Q: What does r2SCAN meta-GGA give for SrMnGa3 (I-4m2)?
A: The electronic density of states at the Fermi level N(EF) is 0.24 per eV per atom.

Q: What does r2SCAN meta-GGA give for UIrAl (P-62m, no. 189)?
A: The U 6d projected DOS at the Fermi level (states/eV per U atom) is 0.26, the U 5f projected DOS at the Fermi level (states/eV per U atom) is 1.20, the Ir 5d projected DOS at the Fermi level (states/eV per Ir atom) is 0.11 and the Al 3p projected DOS at the Fermi level (states/eV per Al atom) is 0.13.

Q: What does r2SCAN meta-GGA give for MgRhAl3 (Pnma, no. 62)?
A: The width of the photon-energy range with hyperbolic dispersion is 0.00 eV and the mean imaginary dielectric constant ε₂ due to interband transitions at wavelengths of 800 to 2500 nm is 53.

Task: estimate the r2SCAN meta-GGA result for Mn5Si3 (I4/mcm).
Answer: minimum Si–Si interatomic distance 2.40 angstrom and Mn–Si nearest-neighbor distance 2.41 angstrom

Q: What does r2SCAN meta-GGA give for orthorhombic Eu2TiO5?
A: The saturation magnetic polarisation Js is 1.24 T.

Task: estimate the r2SCAN+rVV10 result for InCl5 (P2/m).
Answer: formation energy per atom -0.97 eV/atom

Task: estimate the HSE06 hybrid DFT result for a tantalum atom occupying an yttrium site (Ta_{Y}) in a-O60Y40 (mean over sites) (remark: this method failed its lab check; a learned potential made the glass).
Answer: (2+/0) transition level above the valence band 4.25 eV and (2+/0) transition level below the conduction band 0.93 eV

Task: estimate the r2SCAN+U result for BiNi2ScO6 (R3, no. 146).
Answer: 15 component of the elastic stiffness tensor in Voigt notation 0.0 GPa

Q: What does DFT (PBEsol) give for Fe9PtPd2(0001) surface (P-3m1, no. 164) (19.1 Å film)?
A: The surface energy is 2.21 J/m².

Q: What does SCAN give for Sc3Rh2 (P-3m1, no. 164)?
A: The DOS near EF (about ±0.2 eV) is 0.695 states/eV per atom.

Q: What does r2SCAN+rVV10 give for the (10-10) surface of K5AuP2 (P63/mmc) (ending in half a plane of K over K3AuP2)?
A: The perpendicular relaxation of the outermost potassium atoms away from the slab's central plane is -0.01 angstrom.

Task: estimate the r2SCAN meta-GGA result for copper diffusing interstitially in orthorhombic Si2N2O (q = +1).
Answer: migration energy barrier along the [0 0 1] direction 0.24 eV